DFT results

- monoclinic Tl5AmS4 in C2/m: r²SCAN+rVV10 sizes of spin moments (with spin-orbit coupling, Am) 5.64 μB, net spin moment (with spin-orbit coupling) 5.84 μB per formula unit